First-principles data

| Compound | Space group | Functional | Remark | Result |
|---|---|---|---|---|
| Pb3(AsO4)2 | R-3m | DFT-r2SCAN | has imaginary modes | most imaginary phonon frequency -85 cm-1; highest phonon frequency 891 cm-1; highest longitudinal phonon frequency at gamma 891 cm-1 |
| cubic PbS$_{2}$ (lead(IV) sulfide) | #205 | r2SCAN+rVV10 | has imaginary modes | most imaginary phonon frequency -17 cm-1; highest phonon frequency 489 cm-1 |
| monoclinic BaSn$_{2}$O$_{3}$ | #15 | DFT-r2SCAN | has imaginary modes | most imaginary phonon frequency -14 cm-1; highest phonon frequency 673 cm-1; highest longitudinal phonon frequency at gamma 673 cm-1 |
| Sr2InO3F | P4/nmm | DFT-r2SCAN | has imaginary modes | most imaginary phonon frequency -118 cm-1; highest phonon frequency 740 cm-1; highest longitudinal phonon frequency at gamma 708 cm-1 |
| tetragonal Ba$_{4}$SrAu$_{2}$O$_{8}$ | #139 | DFT-r2SCAN | has imaginary modes | most imaginary phonon frequency -38 cm-1; highest phonon frequency 572 cm-1; highest longitudinal phonon frequency at gamma 563 cm-1 |
| SrAg2O2 | I41/amd | DFT-r2SCAN | has imaginary modes | most imaginary phonon frequency -86 cm-1; highest phonon frequency 596 cm-1; highest longitudinal phonon frequency at gamma 596 cm-1 |
| FeGaF5 | Immm | r2SCAN+U | has imaginary modes | most imaginary phonon frequency -62 cm-1; highest phonon frequency 712 cm-1; highest longitudinal phonon frequency at gamma 712 cm-1 |
| WMoS4 | Amm2 | r2SCAN+rVV10 | has imaginary modes | most imaginary phonon frequency -19 cm-1; highest phonon frequency 463 cm-1 |